Computed values

With DFT-r2SCAN, we obtain for RhP2O7 [P21] a largest local moment of 0.47 μB, a magnetisation μ_0M of 0.00 T and an energetic preference for ferromagnetism over the lowest-lying alternative ordering of -1.5 meV per magnetic atom.
Calculations on neutral interstitial Li (Li_i) in hexagonal diamond Si (supercell size: 48 atoms, reference: pure elements) with WC (remark: doubtful: it includes the strain energy of another functional's geometry) yield a defect formation energy of 0.20 eV.